Calculated properties

Mn₃ZnN in No. 11 by DFT-r2SCAN → energy above the convex hull 29 meV atom⁻¹, cohesion energy 3.52 eV per atom, density of states at the Fermi level 0.57 per eV per atom, bare electronic specific heat coefficient γ 6.70 mJ/(mol K²), crystal density 6.57 g/cc
HfZr2Ni2Pt2As4 in Pm by DFT-r2SCAN → energy above the convex hull 90 meV atom⁻¹, cohesion energy 5.41 eV per atom, density of states at the Fermi level 0.26 per eV per atom, bare electronic specific heat coefficient γ 6.8 mJ/(mol K²), crystal density 10.28 g/cc, formation energy with SOC -0.866 eV per atom
TiV₄Ga in No. 65 by DFT-r2SCAN → energy above the convex hull 73 meV atom⁻¹, cohesion energy 4.51 eV per atom, density of states at the Fermi level 0.62 per eV per atom, bare electronic specific heat coefficient γ 8.82 mJ/(mol K²), crystal density 6.12 g/cc
AuSn₂Se₄ in No. 9 by r2SCAN+rVV10 → energy above the convex hull 91 meV atom⁻¹, cohesion energy 3.37 eV per atom, density of states at the Fermi level 0.24 per eV per atom, bare electronic specific heat coefficient γ 3.99 mJ/(mol K²), crystal density 6.96 g/cc, formation energy with SOC -0.279 eV per atom
Bi14WO24 in I4/m by DFT-r2SCAN → energy above the convex hull 121 meV atom⁻¹, cohesion energy 4.06 eV per atom, density of states at the Fermi level 0.21 per eV per atom, bare electronic specific heat coefficient γ 19.5 mJ/(mol K²), crystal density 9.09 g/cc, formation energy with SOC -1.128 eV per atom
Zr₆TiAl₅ in No. 71 by DFT-r2SCAN → energy above the convex hull 91 meV atom⁻¹, cohesion energy 5.13 eV per atom, density of states at the Fermi level 0.69 per eV per atom, bare electronic specific heat coefficient γ 19.4 mJ/(mol K²), crystal density 5.20 g/cc
Mg₃PdIn₂ in No. 65 by DFT-r2SCAN → energy above the convex hull 38 meV atom⁻¹, cohesion energy 2.66 eV per atom, density of states at the Fermi level 0.29 per eV per atom, bare electronic specific heat coefficient γ 4.14 mJ/(mol K²), crystal density 5.62 g/cc
VCoNiPt in No. 47 by DFT-r2SCAN → energy above the convex hull 75 meV atom⁻¹, cohesion energy 5.22 eV per atom, density of states at the Fermi level 0.72 per eV per atom, bare electronic specific heat coefficient γ 6.76 mJ/(mol K²), crystal density 12.15 g/cc, formation energy with SOC -0.284 eV per atom
Gd₂CuGa₃ in No. 156 by DFT-r2SCAN → energy above the convex hull 6 meV atom⁻¹, cohesion energy 4.04 eV per atom, density of states at the Fermi level 0.16 per eV per atom, bare electronic specific heat coefficient γ 2.22 mJ/(mol K²), crystal density 8.05 g/cc
Y3Ga2Si3 in Cmcm by DFT-r2SCAN → energy above the convex hull 74 meV atom⁻¹, cohesion energy 4.71 eV per atom, density of states at the Fermi level 0.36 per eV per atom, bare electronic specific heat coefficient γ 6.80 mJ/(mol K²), crystal density 4.98 g/cc
Sc4RhAg2In in R-3m by DFT-r2SCAN → energy above the convex hull 17 meV atom⁻¹, cohesion energy 4.25 eV per atom, density of states at the Fermi level 0.65 per eV per atom, bare electronic specific heat coefficient γ 12.32 mJ/(mol K²), crystal density 6.48 g/cc
MgRuSn in P4/nmm by DFT-r2SCAN → energy above the convex hull 0.0 meV atom⁻¹, cohesion energy 3.97 eV per atom, density of states at the Fermi level 0.41 per eV per atom, bare electronic specific heat coefficient γ 2.91 mJ/(mol K²), crystal density 6.80 g/cc, formation energy with SOC -0.215 eV per atom
ZrPtAl in No. 62 by DFT-r2SCAN → energy above the convex hull 9 meV atom⁻¹, cohesion energy 6.12 eV per atom, density of states at the Fermi level 0.50 per eV per atom, bare electronic specific heat coefficient γ 3.54 mJ/(mol K²), crystal density 9.78 g/cc, formation energy with SOC -1.136 eV per atom
Ba₃PdIn₂ in No. 15 by DFT-r2SCAN → energy above the convex hull 42 meV atom⁻¹, cohesion energy 3.04 eV per atom, density of states at the Fermi level 0.65 per eV per atom, bare electronic specific heat coefficient γ 9.12 mJ/(mol K²), crystal density 5.44 g/cc
Mg₃IrPt₂ in No. 123 by DFT-r2SCAN → energy above the convex hull 28 meV atom⁻¹, cohesion energy 4.65 eV per atom, density of states at the Fermi level 0.28 per eV per atom, bare electronic specific heat coefficient γ 4.02 mJ/(mol K²), crystal density 11.99 g/cc, formation energy with SOC -0.679 eV per atom
Sc₄MgNi in No. 216 by DFT-r2SCAN → energy above the convex hull 18 meV atom⁻¹, cohesion energy 3.92 eV per atom, density of states at the Fermi level 0.97 per eV per atom, bare electronic specific heat coefficient γ 13.68 mJ/(mol K²), crystal density 3.37 g/cc
La₅Au in No. 8 by DFT-r2SCAN → energy above the convex hull 42 meV atom⁻¹, cohesion energy 4.12 eV per atom, density of states at the Fermi level 1.05 per eV per atom, bare electronic specific heat coefficient γ 14.88 mJ/(mol K²), crystal density 7.12 g/cc, formation energy with SOC -0.280 eV per atom
La₂Y₃Ge₄ in No. 14 by DFT-r2SCAN → energy above the convex hull 0.0 meV atom⁻¹, cohesion energy 4.98 eV per atom, density of states at the Fermi level 0.47 per eV per atom, bare electronic specific heat coefficient γ 10.08 mJ/(mol K²), crystal density 5.94 g/cc
FeCoZnGe in No. 119 by DFT-r2SCAN → energy above the convex hull 181 meV atom⁻¹, cohesion energy 3.63 eV per atom, density of states at the Fermi level 0.37 per eV per atom, bare electronic specific heat coefficient γ 3.52 mJ/(mol K²), crystal density 8.72 g/cc
Sr₂YbS₃ in No. 164 by r2SCAN+rVV10 → energy above the convex hull 29 meV atom⁻¹, cohesion energy 5.03 eV per atom, density of states at the Fermi level 0.42 per eV per atom, bare electronic specific heat coefficient γ 5.88 mJ/(mol K²), crystal density 4.90 g/cc, formation energy with SOC -2.460 eV per atom
Sr₂CaNi₇B₂ in No. 166 by DFT-r2SCAN → energy above the convex hull 22 meV atom⁻¹, cohesion energy 4.44 eV per atom, density of states at the Fermi level 0.20 per eV per atom, bare electronic specific heat coefficient γ 5.6 mJ/(mol K²), crystal density 6.41 g/cc
Zr₉Ta₄Pt in No. 194 by DFT-r2SCAN → energy above the convex hull 26 meV atom⁻¹, cohesion energy 6.49 eV per atom, density of states at the Fermi level 1.13 per eV per atom, bare electronic specific heat coefficient γ 37.2 mJ/(mol K²), crystal density 9.49 g/cc, formation energy with SOC -0.162 eV per atom
Ta2Ru3Rh3 in Pmmm by DFT-r2SCAN → energy above the convex hull 27 meV atom⁻¹, cohesion energy 6.82 eV per atom, density of states at the Fermi level 0.89 per eV per atom, bare electronic specific heat coefficient γ 16.72 mJ/(mol K²), crystal density 13.98 g/cc, formation energy with SOC -0.432 eV per atom
NiPd₅Ga₂ in No. 55 by DFT-r2SCAN → energy above the convex hull 66 meV atom⁻¹, cohesion energy 4.29 eV per atom, density of states at the Fermi level 0.48 per eV per atom, bare electronic specific heat coefficient γ 9.12 mJ/(mol K²), crystal density 10.69 g/cc